ScAlO3 perovskite in Pnma, no. 62 | r²SCAN, quasi-harmonic to first order, at constant pressure, with the electrons' part, if any | heat capacity at constant pressure at 300 K by r2SCAN 88.5 J/(mol K)